compound, symmetry, method, result
GdCsSe2, R-3m, HSE, calculated band gap Eg 2.37 eV
Ti8HfNi9, P31m, MACE-MPA-0 (machine-learned potential), Debye temperature from elastic constants 257.4 K
Cu5Mg, Cmmm, r²SCAN, 3d orbital population per Cu atom (occupied states) 9.8; Cu 3d-band center vs. EF (occupied states) -3.12 eV
MgRh2In, Fm-3m, r²SCAN, C11 236 GPa; C12 115 GPa; C44 96.0 GPa